Simulation summary

C4H5ON2Br [P-1, no. 2] by r2SCAN+rVV10 → mean electron effective mass 4.90 m_e
CsSnIBr2 [P4/mmm] by r2SCAN+rVV10 → mean electron effective mass 0.11 m_e
lanthanum oxyorthosilicate [C2/c, no. 15], +3% biaxial (001) strain at constant perpendicular cell length by DFT (r2SCAN) → mean electron effective mass 0.75 m_e
Bi3InSe6 [R-3m], R-3m order with 17% unlike pairs by optPBE-vdW → mean electron effective mass 0.16 m_e
Sn2SrSe4 [I222, no. 23] by r2SCAN+rVV10 → mean electron effective mass 0.35 m_e
AgSiF5 [C2/c, no. 15] by DFT (r2SCAN) → mean electron effective mass 0.64 m_e
SnTeS4 [Pmn2_1, no. 31], free-standing 2D crystal, 1L by HSE06+D3(BJ) → mean electron effective mass 0.42 m_e
NbSrSbO6 [P-31c, no. 163] by DFT (r2SCAN) → mean electron effective mass 0.98 m_e
PbInMoF6 [P-31c] by r2SCAN+U → mean electron effective mass 1.10 m_e
ScGa3C3 [P63/mmc] by r2SCAN+rVV10 → mean electron effective mass 0.48 m_e
CmS2 [P2_1/c, no. 14] by DFT (r2SCAN) → mean electron effective mass 0.47 m_e
C18H16N4O2S [P1, no. 1] by r2SCAN+rVV10 → mean electron effective mass 7.50 m_e
SrLuSi4N7 [P63mc] by DFT (r2SCAN) → mean electron effective mass 0.51 m_e
TiCs2O2S [Cmcm, no. 63] by DFT (r2SCAN) → mean electron effective mass 1.20 m_e
Ge4Se3Te, free-standing 2D crystal by HSEsol → mean electron effective mass 0.16 m_e
tetragonal CHN [I4mm], at 3 GPa by PBEsol+D3 → mean electron effective mass 1.50 m_e
BiAg2KF8 [P-1, no. 2] by DFT (r2SCAN) → mean electron effective mass 16.00 m_e
Cs2SrP4O12 [I-4] by DFT (r2SCAN) → mean electron effective mass 0.54 m_e
NbCrMnO6 [P4_2nm, no. 102] by r2SCAN+U → mean electron effective mass 1.60 m_e
SnGeSTe [Pm, no. 6], +1.5% [010] uniaxial strain by r2SCAN+rVV10 (remark: doubtful) → mean electron effective mass 0.24 m_e
potassium tetrachlorogallate [Pnma, no. 62] by r2SCAN+rVV10 → mean electron effective mass 0.59 m_e
VRb3O3Se [P2_1/m, no. 11] by DFT (r2SCAN) → mean electron effective mass 5.40 m_e
Li13P4N10Br3 [Fm-3m, no. 225] by DFT (r2SCAN) → mean electron effective mass 0.76 m_e
Cu3Se2O6F2 [C2/m, no. 12] by r2SCAN+rVV10 → mean electron effective mass 13.00 m_e